DFT results

Q: What does r2SCAN+U give for monoclinic ScTi2O5 in Cc?
A: The electron density of states mass is 7.9 m_e, the effective density of conduction states at 300 K is 5.6e+20 per cm³, the distance to the next conduction band of its spin is 0.02 eV, the distance to the conduction bottom of the other spin is 0.10 eV, the hole mass is 5.9 m_e and the hole density of states mass is 3.1 m_e.

Task: estimate the DFT-r2SCAN result for orthorhombic BaAgAl2 in Cmcm.
Answer: plasma frequency 4.04 eV, rms Fermi velocity 5.86 ×10⁵ m/s, resistivity times mean free path 18.8 ×10⁻¹⁶ Ω m², lowest plasma frequency 3.25 eV, highest plasma frequency 4.50 eV and resistivity times mean free path along best axis 15.8 ×10⁻¹⁶ Ω m²

Task: estimate the r2SCAN+U result for cubic Ba2PuZrO6 in Fm-3m.
Answer: net magnetic moment 0.0 μB per atom

Task: estimate the B3PW91 result for Be2Hg2ZnTe5 in I-4m2.
Answer: calculated smallest direct gap 1.785 eV

Q: What does r2SCAN+rVV10 give for monoclinic PdTe2Se2 in C2/m?
A: The bulk modulus is 36 GPa.

Q: What does DFT-HSE06 give for PuTe2 in P4/nmm?
A: The calculated band gap is 0.0 eV.

Task: estimate the DFT-r2SCAN result for Hf8Fe2Pt in C2/m.
Answer: nearest neighbours (Hf–Fe) 2.35 Å and nearest neighbours (Hf–Pt) 2.80 Å

Q: What does DFT-r2SCAN give for monoclinic BaAlPaO5 in C2/c?
A: The volume is 16 Å³ per atom.

Q: What does r2SCAN+rVV10 give for monoclinic Zn(NH3)2Se4 in P2_1?
A: The field gradient Vzz (Zn) is 1.73 ×10²¹ V/m², the field gradient's asymmetry (Zn) is 0.48, the quadrupole coupling size (Zn) is 5.12 MHz and the highest NQR line (Zn) is 1.47 MHz.

Q: What does r2SCAN shifted to the HSE06 gap give for orthorhombic Y3AlS6 in Cmc2_1?
A: The refractive index at 589 nm (along a) is 2.50, the refractive index at 589 nm (along b) is 2.44 and the refractive index at 589 nm (along c) is 2.48.

Task: estimate the DFT-PBEsol result for orthorhombic Mg2PN3 in Cmce.
Answer: calculated smallest direct gap 3.182 eV

Q: What does r2SCAN+rVV10 give for rhombohedral Y8PtAs3Te4 in R-3m?
A: The mean Bader charge (Y) is 1.75 e, the mean Bader charge (Pt) is -2.47 e, the mean Bader charge (As) is -1.95 e and the mean Bader charge (Te) is -1.42 e.

Task: estimate the DFT-HSE06 result for monoclinic ordered Mg0.5Cd0.5Te0.25Se0.75 in C2.
Answer: transverse speed of sound in a polycrystal 1.885 km/s and elastic Debye temperature 204.7 K

Task: estimate the r2SCAN+U+rVV10 shifted to the HSE06 gap result for rhombohedral Tl2InCrCl6 in R-3.
Answer: calculated onset above band gap 0.02 eV, onset of direct absorption at 10 per μm 2.50 eV, direct absorption at 589 nm 0.00 per μm and efficiency of an ideal solar cell 0.5 μm thick by direct absorption 12.6 %

Q: What does PBEsol+DMFT at 600 K with a fixed double counting give for Ni2Pd9AgTe2 in P4/mmm (double counting: fixed, bands: pbesol, kelvin: 600)?
A: The magnetic ions' share of the states at the poorer edge of the gap by DMFT, taken as 0 if there is no gap or a wide band sets it is 0.00 %.

Task: estimate the r2SCAN+rVV10 with HSE06 band edges result for trigonal Si3N4(10-10) with a cubic TaN(100) overlayer (remark: this method failed a lab check: a barrier's change between two metals on one substrate).
Answer: electron barrier 3.56 eV and hole barrier 2.58 eV

Task: estimate the r2SCAN+rVV10 result for B1 KF(100) grown on orthorhombic Gd3GaO6(110).
Answer: work of separation 0.782 J/m², shortest distance across 2.31 Å and interface dipole -1.10 eV

Q: What does G0W0 from r2SCAN (with r2SCAN's spin-orbit coupling added) give for tetragonal ZnIn2SnP4 in I-4?
A: The calculated least direct gap by G0W0 with spin-orbit coupling is 1.44 eV and the calculated excess of the least direct gap over the band gap by G0W0 with spin-orbit coupling is 0.00 eV.

Task: estimate the DFT-PBEsol result for Rh3Zn2Sb in P-3m1 (+3% uniaxial strain along [11-20], other dimensions held).
Answer: lowest optical phonon at the zone centre (negative if imaginary) 91.79 cm⁻¹

Task: estimate the r2SCAN+rVV10 shifted to the HSE06 gap result for monoclinic ordered CsSe0.5S0.5 in P2_1/c.
Answer: onset of direct absorption at 1 per μm 2.97 eV, calculated onset above band gap 0.19 eV, onset of direct absorption at 10 per μm 3.16 eV, direct absorption at 589 nm 0.00 per μm and efficiency of an ideal solar cell 0.5 μm thick by direct absorption 4.7 %

Task: estimate the r2SCAN+rVV10 result for monoclinic ordered Rb0.5K0.5PuCl4 in P2/m.
Answer: sizes of spin moments (with spin-orbit coupling, Pu) 4.51 μB

Q: What does DFT (LDA) give for a neutral Zr vacancy (site 1 of 2) in Zr2Nb2WC5 in Cm (30-atom cell)?
A: The density of states within about 0.4 eV of the Fermi level is 0.297 states/eV per atom.

Q: What does DFT-HSE06 give for Zn_{Ti} in double perovskite lanthanum zinc titanate (remark: further charges may be stable)?
A: The transition level above valence band (+1/0) is 0.44 eV, the transition level below conduction band (+1/0) is 4.25 eV, the transition level above valence band (0/-1) is 0.60 eV, the transition level below conduction band (0/-1) is 4.09 eV, the transition level above valence band (-1/-2) is 0.73 eV and the transition level below conduction band (-1/-2) is 3.95 eV.

Q: What does DFT-HSE06 give for monoclinic FrInBi2 in C2/c?
A: The calculated band gap is 0.0 eV.